Calculated properties

## rubidium antimonide (RbSb) (P2₁2₁2₁, No. 19)
vdW-DF3-opt2 results
cell volume: 667.2 Å³
number of formula units Z: 8

## ScRhNiIn (F-43m)
HISS results
cell volume (16 atoms): 251.5 Å³

## scheelite-type SrMoO₄
GGA-PBE results
cell volume (Z = 4): 363.9 Å³

## PbSe₂O₆ (P2₁/c, No. 14)
GGA-PBEsol results
cell volume: 292.4 Å³
number of atoms in the cell: 18

## Pt₃TeSe₂ (P-3m1, No. 164)
rev-vdW-DF2 results
cell volume (Z = 2): 251.5 Å³

## zinc telluride (ZnTe) (P-3m1, No. 164)
rev-vdW-DF2 results
cell volume (4 atoms): 113.1 Å³
volume per atom: 28.27 Å³

## marcasite-type FeSe2 (Pnnm)
GGA-PBEsol results
cell volume: 95.92 Å³
number of atoms in the cell: 6
volume per atom: 15.99 Å³

## silver oxide (AgO₂) (P-3m1, No. 164)
r2SCAN+rVV10 results
cell volume: 33.99 Å³
number of atoms in the cell: 3